1. zincblende mercury(II) telluride, Mn at infinite dilution: r2SCAN+rVV10 (remark: it replaces Hg; with a chemical potential of -0.32 eV for the replaced atom) ΔH_sol (elemental solute reference) -1.01 eV